With DFT-HSE06, we obtain for Ba2Mn3(SeO3)6 (P21/c) a calculated least direct gap of 2.34 eV.

Calculations on electrons in chalcopyrite BeSiN2 (I-42d) with r2SCAN with spin–orbit coupling yield a highest power factor over relaxation time (with a coefficient of at least 100 microvolt per K, 300 K) of 6.9 ×10¹⁰ W/(m K² s).

Calculations on a sheet of Sb6Se2Te7 (Cm) (1 layer) with r2SCAN+D3(BJ) yield a cleavage energy of 0.3 J/m2.

Calculations on CaMnFeC2 (I-4m2) with DFT-r2SCAN yield an interband ε2 (3 eV) of 9.7 and an interband ε2 (5 eV) of 8.6.